Calculated properties

Formula	Symmetry	System	Functional	Remark	Result
Sr₈Fe₃N₈	C2/m	-	DFT-r2SCAN	-	ρ 4.56 g/cm3; E_compound − E_competing phases 13 meV/atom; energy of cohesion 4.29 eV per atom; total density of states (TDOS) at E_F 0.19 per eV per atom
film of Hf₀.₈Sr₀.₂O₁.₁N₀.₄₇ on GaN	-	-	r2SCAN with hybrid band edges	a learned potential made the glass	E_v(GaN) - E_v(Hf₀.₈Sr₀.₂O₁.₁N₀.₄₇) -0.136 eV
SrTb2O4	Pnma	at 600 K	DFT-r2SCAN	-	median heat-carrier MFP 11 nm; median group velocity v_g of the heat carriers 2.6 km s⁻¹; median lifetime of heat-carrying phonons 3.6 ps
Ti₂RhPdAl₂	P6̄m2	-	DFT-r2SCAN	-	ρ 6.66 g/cm3
RbLaF₄	Pnma	-	DFT-r2SCAN	-	static ε_r 8
SrMnGe	P4/nmm	-	r2SCAN+rVV10	-	formation energy -0.6 eV per atom
BaYMn₂O₆	C2/m	-	r2SCAN+U	-	volume scaling exponent of the magnetic moment 0.52; bulk modulus 165 GPa
In2Ga3As4Sb	I-4m2	-	DFT-r2SCAN	-	lowest zone-center optical phonon frequency (negative if imaginary) 35.48 cm^-1; direction-averaged lattice contribution to the thermal conductivity at 300 K 10.21 W/(m·K); basal-plane (⊥ c) lattice thermal conductivity at T = 300 K 12.30 W/(m·K); average lattice thermal conductivity of the isotopically pure crystal at 300 K 10.32 W/(m·K)
half-Heusler HfCoSb	-	hole trapped by its own lattice distortion	DFT-r2SCAN	no self-trapped carrier was found	polaron stabilization energy 0.00 eV
C23H16S	P-1	-	r2SCAN+rVV10	-	energy separation between the two highest valence bands 0.00 eV
ScRu2GaC	Cmcm	-	DFT-r2SCAN	-	resistivity–mean free path product along the worst axis 16.9 ×10⁻¹⁶ Ω m²
TaNbW₂Se₆Te₂	P3m1	-	rev-vdW-DF2	doubtful: it includes the strain energy of another functional's geometry	formation energy -0.4 eV per atom
Cs₂ThBr₂Cl₄	C2/m	-	r2SCAN+rVV10 shifted to the HSE06 gap	-	refractive index (589 nm, 25° from c) 1.76; refractive index for 589 nm light polarised parallel to the b-axis 1.78; index of refraction at 589 nm along a principal axis tilted 24° from a 1.80
RbMgAlCl₆	P3̄1c	-	r2SCAN with spin–orbit coupling	-	hole-band spin splitting 0.00 meV; coefficient α of the SOC-induced valence-band spin splitting 0.00 eV Å; magnitude of the conduction-band spin splitting 0.00 meV; conduction-band spin-splitting coefficient α 0.00 eV Å
Ni4PdSe8	C2/m	-	DFT-r2SCAN	-	reflectivity (450 nm) 52 %; reflectivity (550 nm) 57 %; reflectivity (633 nm) 61 %; reflectivity (650 nm) 62 %
Ti2WRe5	R-3m	-	DFT-r2SCAN	-	net magnetic moment μ 0.0 μB/atom